First-principles data

Calculations on MnFeO<sub>3</sub> [R3, No. 146] with rVV10 yield a total spin moment of 3.04 μB/formula unit.
Calculations on YNi<sub>2</sub>Au<sub>3</sub> [Pc, No. 7] with r2SCAN meta-GGA yield a total spin moment of 0.00 μB/formula unit.
With r2SCAN meta-GGA, we obtain for Rb<sub>3</sub>K<sub>5</sub>O<sub>4</sub> [P-43m, No. 215] a total spin moment of 0.00 μB per formula unit.
Calculations on GaAlW<sub>2</sub>O<sub>8</sub> [Cm, No. 8] with r2SCAN meta-GGA yield a total magnetic moment of 0.00 μB per formula unit.
With HSEsol, we obtain for MnPdNi<sub>4</sub> [P-1, No. 2] (remark: another spin order may be lower) a magnetic moment per formula unit of 7.58 μB.
Calculations on NaGdPd<sub>14</sub>S<sub>16</sub> [C2, No. 5] with r2SCAN meta-GGA (remark: the magnetic order is undecided) yield a magnetic moment of 6.97 μB per formula unit.
Calculations on KCr<sub>5</sub>Te<sub>6</sub>Se<sub>2</sub> [C2/m, No. 12] with r2SCAN+rVV10 yield a magnetic moment of 15.01 μB per formula unit.
With HSE06+D3, we obtain for In<sub>3</sub>GaTe<sub>4</sub> [P3m1, No. 156] a net magnetic moment of 0.00 μB/formula unit.